First-principles data

Within r²SCAN+rVV10, Rb3LiU2S6 [#12] is found to have a m(U) of 1.94 Bohr magnetons.
Within DFT (r2SCAN), EuPaO4 [R-3m] is found to have a m(Eu) of 6.01 Bohr magnetons.